Computed values

## TlNaSO4 in No. 159
DFT-r2SCAN results
V_zz at the S nucleus: 0.45 ×10²¹ V/m²
EFG asymmetry parameter η at the S site: 0.00
magnitude of the S quadrupole coupling constant: 0.749 MHz
highest zero-field quadrupole resonance frequency of the S nuclei: 0.374 MHz

## WN2 in Fd-3m
DFT-r2SCAN results
V_zz at the W nucleus: 0.00 ×10²¹ V/m²
V_zz at the N nucleus: -0.76 ×10²¹ V/m²
EFG asymmetry parameter η at the N site: 0.00
magnitude of the N quadrupole coupling constant: 0.374 MHz
highest zero-field quadrupole resonance frequency of the N nuclei: 0.280 MHz

## BaIn2Bi2 in P63/mmc
r2SCAN+rVV10 results
V_zz at the Ba nucleus: 1.39 ×10²¹ V/m²
EFG asymmetry parameter η at the Ba site: 0.00
magnitude of the Ba quadrupole coupling constant: 7.91 MHz
highest zero-field quadrupole resonance frequency of the Ba nuclei: 3.96 MHz
V_zz at the In nucleus: -9.40 ×10²¹ V/m²
EFG asymmetry parameter η at the In site: 0.00

## YCa4Se5 in No. 87
r2SCAN+rVV10 results
V_zz at the Ca nucleus: 0.35 ×10²¹ V/m²
EFG asymmetry parameter η at the Ca site: 0.67
magnitude of the Ca quadrupole coupling constant: 0.342 MHz
highest zero-field quadrupole resonance frequency of the Ca nuclei: 0.070 MHz
V_zz at the Y nucleus: 2.08 ×10²¹ V/m²
EFG asymmetry parameter η at the Y site: 0.00